Calculated properties

formula  space group  theory  low-frequency dielectric constant
HfTaMoO$_{6}$  P$\bar{3}$1c  r²SCAN+U and HSE06  21.7